Computed values

GdNiSn (#62); DFT (r2SCAN); absorptive part of the interband relative permittivity at 3 eV 12; absorptive part of the interband relative permittivity at 5 eV 8.7
Sr₂Ir₃Sn (#166); DFT (r2SCAN); elastic shear modulus 49.6 GPa; modulus of elasticity 132 GPa; negative ratio of transverse to axial strain 0.33; ρ 11.8 g/cc; inverse volume compressibility 127 GPa; universal elastic anisotropy index 0.22
LiSn(NH₂)₃ (#14); hybrid DFT (HSE06); high-frequency dielectric constant ε∞ 3.22; refractive index n 1.79; birefringence δ 0.032; below-gap reflectance 0.081; electronic polarizability 11.7 Å³ per formula unit
Zr4O (R-3); DFT (r2SCAN) (remark: metallic, and in good metals electrons carry most of the heat); bulk-to-shear modulus ratio 2.11; vl 5.61 km s⁻¹; vt 3.02 km s⁻¹; average speed of sound 3.37 km s⁻¹; characteristic Debye temperature Θ 376 K; lower limit of lattice thermal conductivity 0.91 W/(m·K)
MnV(PO4)2 (P1); r2SCAN+U; elastic shear modulus 53.2 GPa; modulus of elasticity 141 GPa; negative ratio of transverse to axial strain 0.33; ρ 3.36 g/cc; inverse volume compressibility 136 GPa; universal elastic anisotropy index 0.37
ScTa₃Ag₄ (#107); hybrid DFT (HSE06); E_f 0.17 eV per atom
FrPbI2Br (P4/mmm); r2SCAN+rVV10 shifted to the HSE06 gap; refractive index n (λ → ∞) 2.26; high-frequency dielectric constant ε∞ 5.13; real refractive index (589 nm) 2.64; long-wavelength refractive-index anisotropy 0.184; birefringence at a wavelength of 589 nm 0.346; absorption threshold for vertical transitions at α = 1 μm⁻¹ 1.87 eV
Pb₂FeTaO₆ (#123); MS2 (remark: not the ground state; doubtful: the run may have ended in a false, metastable or unconverged electronic or spin state); reflectance (589 nm) 26.17 %; real refractive index (589 nm) 3.091; Im(ñ) at 589 nm 0.109; real refractive index (193 nm) 2.030; Im(ñ) at 193 nm 1.921
Hf₃Si₂ (#127); optB86b-vdW; cell volume per atom 17.8 Å³/atom
Tl3Pb2NpSe6 (C2/m); r2SCAN+rVV10; splitting between the top valence band and the next same-spin band 0.00 eV
AlB2-type ScB2 (P6/mmm); DFT (r2SCAN); root-mean-square Fermi velocity 0.65 ×10⁶ m/s; Allen–Dynes logarithmically averaged phonon energy 54 meV; ħω̄_2 61 meV; λ⟨(ħω)²⟩ 1200 meV²; phonon energy ħω where cumulative λ(ω) reaches λ/2 60 meV; maximum phonon energy 99 meV
La₂Np₂O₇ (#227); DFT (r2SCAN); net magnetization 0.40 T
Ba₃Sc₂H₂O₅ (#139), at 300 K; DFT (r2SCAN); frequency at which the normalised accumulated lattice thermal conductivity reaches 50% 46 1/cm; frequency at which the normalised accumulated lattice thermal conductivity reaches 90% 281 1/cm
Ge–Te–Se glass (33 at.% Ge, 39 at.% Te and 28 at.% Se); r2SCAN+rVV10 (remark: a learned potential made the glass; this method failed its lab check; its conductivities tend to be low); κAF at 600 K 0.139 W/(m·K)
SrLaAuSi₃ (#69); DFT (r2SCAN); absorptive part of the interband relative permittivity at 3 eV 14; absorptive part of the interband relative permittivity at 5 eV 7.9
Ni₃(AsO₄)₂ (#64); r2SCAN+U (remark: without LO-TO splitting); ω_max(Γ) 854 1/cm